Calculated properties

## NbMo2 in I4/mmm
PBE results
single-crystal elastic constant C13: 142.4 GPa
single-crystal elastic constant C33: 392.0 GPa
single-crystal elastic constant C44: 82.93 GPa
ν (Hill average): 0.311
v_L (polycrystal): 6.137 km/s
S-wave velocity of the polycrystalline material: 3.214 km/s